{"formula": "Ga2RhY5", "sg": "Pbam", "xc": "DFT (r2SCAN)", "electrons per atom (filled shells, Y 4d)": 1.9, "band centre from the Fermi level (filled shells, Y 4d) [eV]": -1.66, "electrons per atom (filled shells, Rh 4d)": 8.4, "band centre from the Fermi level (filled shells, Rh 4d) [eV]": -2.83, "electrons per atom (filled shells, Ga 4s)": 1.2, "band centre from the Fermi level (filled shells, Ga 4s) [eV]": -6.11}
{"formula": "Ba2CsPaS5", "sg": "Immm", "xc": "r2SCAN+rVV10", "electrons per atom (filled shells, Cs 5p)": 6.0, "band centre from the valence band top (filled shells, Cs 5p) [eV]": -7.74, "electrons per atom (filled shells, Ba 5p)": 6.0, "band centre from the valence band top (filled shells, Ba 5p) [eV]": -12.18, "electrons per atom (filled shells, Pa 6d)": 2.9, "electrons per atom (filled shells, Pa 5f)": 1.7}
{"formula": "GaLa2Rh3", "sg": "R-3m", "xc": "DFT (r2SCAN)", "electrons per atom (filled shells, La 5d)": 2.2, "band centre from the Fermi level (filled shells, La 5d) [eV]": -2.77, "electrons per atom (filled shells, La 4f)": 0.2, "band centre from the Fermi level (filled shells, La 4f) [eV]": -2.06, "electrons per atom (filled shells, Rh 4d)": 8.3, "band centre from the Fermi level (filled shells, Rh 4d) [eV]": -2.48}
{"formula": "TaGaAl", "sg": "Cmcm", "xc": "DFT (r2SCAN)", "electrons per atom (filled shells, Ta 5d)": 4.2, "band centre from the Fermi level (filled shells, Ta 5d) [eV]": -2.36, "electrons per atom (filled shells, Ga 4s)": 1.0, "band centre from the Fermi level (filled shells, Ga 4s) [eV]": -7.01, "electrons per atom (filled shells, Ga 4p)": 2.2, "band centre from the Fermi level (filled shells, Ga 4p) [eV]": -3.81}